Within r2SCAN+rVV10 and r2SCAN, WMo2Se2S4 in P3m1 is found to have an average LO phonon energy of 37 meV.
Sr3Se2S in P-3m1 was studied in r2SCAN+rVV10 and r2SCAN, where its average LO phonon energy equals 29 meV.
Within r2SCAN+rVV10 and r2SCAN, WMo3Se2S6 in P-6m2 is found to have an average LO phonon energy of 40 meV.
half-Heusler TaIrGe was studied in DFT (r2SCAN), where its average LO phonon energy equals 30 meV.
AuGaTe in P2_1/c was studied in r2SCAN+rVV10 and r2SCAN, where its average LO phonon energy equals 18 meV.